Computed values

Ta3SiC2 (P63/mmc), interstitial Br
functional: r2SCAN
remark: with the framework broken
binding energy of a single interstitial Br atom: -3.97 eV